| compound | symmetry | method | result | expt. |
|---|---|---|---|---|
| Nb4GeC3 | P6_3/mmc | r2SCAN | calculated density 7.78 g/cm3; formation energy with respect to competing phases 17 meV/atom; atomization energy per atom 7.17 eV atom⁻¹; DOS(E_F) 0.40 per eV per atom | - |
| Sn2NbSiS6 | P-1 | r²SCAN+rVV10 | calculated density 3.75 g/cm3; formation energy with respect to competing phases 49 meV/atom; atomization energy per atom 4.47 eV atom⁻¹ | - |
| Y5Mg4Ru | P4/mmm | r2SCAN | calculated density 4.12 g/cm3 | - |
| ZnCN2 | I-42d | r²SCAN+rVV10 | calculated density 3.42 g/cm3; formation energy with respect to competing phases -121 meV/atom; atomization energy per atom 4.91 eV atom⁻¹ | - |
| SiOS3 | R-3 | r²SCAN+rVV10 | calculated density 2.14 g/cm3; formation energy with respect to competing phases 89 meV/atom; atomization energy per atom 4.43 eV atom⁻¹ | - |
| K2LaTlI6 | R3 | r2SCAN | calculated density 3.953 g/cm3; average nearest-neighbor distance ⟨d_NN⟩ 3.279 angstrom; a-axis length 8.712 angstrom; unit-cell parameter c 22.68 angstrom; average La-site bond length (6 nearest neighbors) 3.189 angstrom | - |
| LaCoO3 | Imma | PBEsol | calculated density 7.559 g/cm3; average nearest-neighbor distance ⟨d_NN⟩ 2.005 angstrom; a-axis length 5.299 angstrom; unit-cell parameter b 7.514 angstrom; unit-cell parameter c 5.425 angstrom; average Co-site bond length (6 nearest neighbors) 1.916 angstrom | LaCoO3 (R-3c): density 7280 kg/m³ (298 K, from lattice constants) |
| BiSc2O5 | Pc | r²SCAN+rVV10 | calculated density 6.22 g/cm3; formation energy with respect to competing phases 49 meV/atom; atomization energy per atom 5.99 eV atom⁻¹ | - |